Compound	Symmetry	Method	Energy above hull (E_hull) [meV atom⁻¹]	Cohesive energy per atom [eV/atom]	Electronic DOS g(EF) [per eV per atom]	Sommerfeld parameter γ from the bare DOS at EF [mJ/(mol K²)]	Crystallographic density Dx [g cm⁻³]
Cu3CoS4	I-42m	r2SCAN	37	3.87	0.75	14.24	4.58
CaInGa	P-6m2	r2SCAN	20	3.02	0.10	0.75	5.19